BaAsS2 in P21/c by r²SCAN+rVV10 → size of the As NMR quadrupolar coupling C_Q 123 MHz, highest As NQR frequency 65.2 MHz
SrCuGa in P-62m by r²SCAN → size of the Ga NMR quadrupolar coupling C_Q 10.2 MHz, highest Ga NQR frequency 5.17 MHz